DFT results

We ran DFT (r2SCAN) on Ir1 N1 Zr3 [Cmcm] and found that its volume of the conventional unit cell is 338.8 Å³ and its number of formula units Z is 4.
When B2 Hf3 [P4/mbm] is calculated with hybrid DFT (HSE06), the cell volume is 146.6 Å³ and the number of atoms in the cell is 10.